## PH4Br (P4/nmm)
MACE-MPA-0+D3(BJ) (machine-learned potential) results
unit cell volume (Z = 2): 159.9 Å³
volume per atom: 13.33 Å³

## Na2Li2SnO4 (P-1)
r2SCAN results
unit cell volume (9 atoms): 105.8 Å³
volume per atom: 11.76 Å³

## Rb2(N3)Br (P4/mbm)
r2SCAN+rVV10 results
unit cell volume: 278.6 Å³
number of formula units Z: 2

## CaZnO2 (P3m1)
rigid-ion Morse (force field) results
unit cell volume (12 atoms): 135.1 Å³

## HfTiCl4 (Pmmn)
r2SCAN+D4 results
unit cell volume: 244.9 Å³
number of formula units Z: 2

## CrIr2 (Cmcm)
r2SCAN results
unit cell volume: 163.9 Å³
number of atoms in the cell: 12

## HfVAlC (P63mc)
PBEsol results
unit cell volume: 111.0 Å³
number of atoms in the cell: 8

## CsPrSe2 (R-3m)
PBE results
unit cell volume (hexagonal axes): 430.2 Å³
number of atoms in the cell: 12
volume per atom: 35.85 Å³